DFT results

Calculations on Y3ScO6 in R-3 with r2SCAN meta-GGA yield a Frohlich binding (hole) of 367 meV and a Frohlich binding (electron) of 147 meV.